Computed values

HfTiS4 [P-6m2, hexagonal], (1+1) SL by PBEsol+DMFT → calculated energy gap 0.0 eV
CaNiAs2O7 [P21/c] by DFT-HSE06 → calculated energy gap 4.8 eV
FeAu2 [I4/mmm, tetragonal] by DFT-HSE06 → calculated energy gap 0.0 eV
NaTaCl6 (sodium tantalum chloride) [P21/c, monoclinic] by DFT-HSE06 → calculated energy gap 4.1 eV